Computed values

* Ba2Sr2S3O [I4/mmm]: SG4 conduction-band effective mass 0.43 m₀
* TaNb2Tc3 [P4/mmm]: r²SCAN Bader volume averaged over Ta sites 13.8 Å³, Bader volume averaged over Nb sites 13.5 Å³, Bader volume averaged over Tc sites 18.4 Å³